Simulation summary

orthorhombic RuLaC2 [Amm2]; r2SCAN meta-GGA; λ_e-ph 0.896; electron mean free path at 300 K 3.564 nm
trigonal Bi2Ba3TeO9 [P-3c1], at the r²SCAN equilibrium geometry; HSE06 hybrid DFT; calculated minimum direct band gap 3.26 eV
cubic Al16Ru7Ti6 [Fm-3m]; r2SCAN meta-GGA; logarithmic volume derivative of the magnetic moment 1.03; B 152 GPa
Fm-3m HoTe(100) on Pnnm CuSe2(101), fit 4; r²SCAN+rVV10; work of separation (WoS) 2.16 J/m²; minimum interfacial distance 2.66 angstrom; ΔΦ (film relative to the substrate) -1.73 eV
V5Al8 [Fmm2]; r2SCAN meta-GGA; average QTAIM charge of V 0.20 e; average QTAIM charge of Al -0.13 e
tetragonal Sn8Cu2AuNi [I4/mmm]; SevenNet-l3i5 (machine-learned potential); cell volume per atom 23 Å³ per atom
rhombohedral Al8TaHf3 [R3m]; r2SCAN meta-GGA; cell volume per atom 17 Å³ per atom
Ba4As2S [I-42d], electrons; r²SCAN + spin-orbit coupling; Seebeck coefficient α for a doping density of 1e+18/cm³ at 300 K -500 μV K⁻¹; Seebeck coefficient α for a doping density of 1e+19/cm³ at 300 K -305 μV K⁻¹; Seebeck coefficient α for a doping density of 1e+20/cm³ at 300 K -130 μV K⁻¹; Seebeck coefficient α for a doping density of 1e+21/cm³ at 300 K -32 μV K⁻¹
MgGa2I8 [C2/m]; r²SCAN+rVV10; effective mass of holes in the b direction 0.76 mₑ; effective hole mass along a direction tilted 11° from the normal to the a–b plane 3.2 mₑ; hole band mass in a direction inclined at 11° to [100] 5.4 mₑ
film of CaTi2O4(001) on rhombohedral Al2O3(01-12); r²SCAN+rVV10 (remark: this method failed a lab check: work of separation); work of separation (WoS) 1.32 J/m²
I-copper tungsten sulfide, P replacing S; r²SCAN+rVV10 with HSE06 band edges; E(+/0) - E_VBM 0.26 eV; E_CBM - E(+/0) 2.07 eV; E(0/-) - E_VBM 1.23 eV; E_CBM - E(0/-) 1.10 eV
amorphous Si73Mg15Y12 oxide; r²SCAN+rVV10 (remark: a learned potential made the glass); density 2.81 g cm⁻³
trigonal In2B4P3Sb3 [P3m1]; TPSS (remark: doubtful: it includes the strain energy of another functional's geometry); ΔH_f 0.2 eV per atom
TiTa2O7 [P21/c]; r²SCAN+rVV10; cell volume per atom 11 Å³ per atom
VFe2Ni [P4/mmm]; r2SCAN meta-GGA; average interband dielectric loss factor ε″ over the 800–2500 nm band 33
ScMnPdPt [Pmmm]; r2SCAN meta-GGA; Mn spin moment magnitude (with SOC) 4.05 Bohr magnetons
rhombohedral AcKTe2 [R-3m]; DFT (PBEsol); largest normal-mode wavenumber at the simulation cell's Brillouin-zone center 126.5 cm⁻¹
trigonal MoWS4 [P-3m1], S antisite on the Mo site, growth conditions giving the lowest defect formation energy; r²SCAN+rVV10 with HSE06 band edges (remark: further charges may be stable); E_form at the VBM (q = 0) 3.44 eV; E_form at the VBM (q = -1) 4.14 eV; E_form at the VBM (q = -2) 5.10 eV
monoclinic Be2CuNa2O4 [C2/m]; HSE06 hybrid DFT; calculated band gap 3.7 eV
monoclinic Pd3MnTe8 [C2/m]; r²SCAN+rVV10 (remark: the magnetic order is undecided); maximum local magnetic moment 3.72 Bohr magnetons; μ_0M 0.00 T; magnitude of the spin polarization at the Fermi level 0.00 %; min(E_non-FM) − E_FM -2 meV per magnetic atom
monoclinic In3AsS3 [Cm], positive charge carriers (holes); r²SCAN + spin-orbit coupling (remark: The undoped crystal's own electrons and holes change the coefficient by 10 μV/K or more up to 10¹⁹ per cm³ at 900 K, and the second set's often at heavier doping and lower temperature too. Those values hang on the gap, and on giving electrons and holes the same relaxation time. r2SCAN usually makes a gap too narrow. HSE06 gives these bands a gap of 1.25 eV); Seebeck coefficient α for a doping density of 1e+18/cm³ at 300 K 589 μV K⁻¹; Seebeck coefficient α for a doping density of 1e+19/cm³ at 300 K 391 μV K⁻¹; Seebeck coefficient α for a doping density of 1e+20/cm³ at 300 K 198 μV K⁻¹; Seebeck coefficient α for a doping density of 1e+21/cm³ at 300 K 33 μV K⁻¹
monoclinic GaZn2AsO6 [C2/c]; r2SCAN meta-GGA; bulk elastic modulus 176 GPa
film of MoP(0001) on NaErS2(10-14); r²SCAN+rVV10 (remark: this method failed a lab check: work of separation); work of separation (WoS) 1.70 J/m²
rhombohedral SrCaAg2Cl6 [R3]; MACE-MPA-0 (machine-learned potential); bulk elastic modulus 31 GPa
tetragonal HgNaCsS2 [I-4m2]; PET-OMat-S (machine-learned potential); polycrystalline shear modulus in the Voigt-Reuss-Hill approximation 9.83 GPa; Hill-averaged Young's modulus 25.31 GPa; elastic modulus C11 48.17 GPa; elastic modulus C12 9.64 GPa; elastic modulus C13 9.75 GPa; elastic modulus C33 28.99 GPa
hexagonal InPtPdLa [P-6m2]; r2SCAN meta-GGA; unscreened Drude ħω_p 4.48 eV; smallest eigenvalue of the unscreened plasma frequency tensor 3.05 eV; lowest-energy plasmon 11.58 eV; LSPR quality factor −ε′/ε″ (λ = 633 nm) 0.45; absorptance averaged over the solar spectrum in the opaque limit 40 %; T_vis of a 10 nm film 45 %
Ti3MoGa4 [Pmn21]; r2SCAN meta-GGA; free-carrier plasma frequency 2.32 eV; root-mean-square Fermi velocity 2.40 ×10⁵ m/s; ρ·λ 23.2 ×10⁻¹⁶ Ω m²; lowest plasma frequency ω_p 2.18 eV; largest principal plasma frequency 2.52 eV; resistivity–mean free path product along the best axis 20.6 ×10⁻¹⁶ Ω m²
skutterudite Ru4NdSb12; r2SCAN meta-GGA; ε_2^inter(3 eV) 24; ε_2^inter(5 eV) 12
orthorhombic PdLa [Pnma]; r2SCAN meta-GGA; unscreened Drude ħω_p 3.17 eV; smallest eigenvalue of the unscreened plasma frequency tensor 2.73 eV; lowest-energy plasmon 10.72 eV; LSPR quality factor −ε′/ε″ (λ = 633 nm) 0.06; absorptance averaged over the solar spectrum in the opaque limit 45 %; T_vis of a 10 nm film 31 %
rhombohedral GaGeSb [R-3m]; r²SCAN+rVV10; R(450 nm) 50 %; R(550 nm) 46 %; R(633 nm) 43 %; R(650 nm) 43 %
BiSb3Te3S3 [Cm]; HSE06 + spin-orbit coupling; S (undoped, 300 K) -65 μV K⁻¹; S (undoped, 600 K) -43 μV K⁻¹; S (undoped, 900 K) -35 μV K⁻¹
CaSnO3 [Imma]; DFT (PBEsol); lowest optical-branch frequency at the BZ center (negative for an imaginary mode) -38.59 cm⁻¹